We ran r2SCAN with HSE06 band edges on the interface between largely disordered PtY and a-Al2O3, with 2 O/nm² at the interface (remark: a learned potential made the glass; doubtful) and found that its φ_Bp is 5.001 eV.